formula; symmetry; functional; result
Si₆Sn₅Ge; P31m, No. 157; SevenNet-l3i5 (machine-learned potential); conventional cell volume (Z = 1) 327.2 Å³
YTiAl2O6; I-42m; r2SCAN; unit cell volume (20 atoms) 191.1 Å³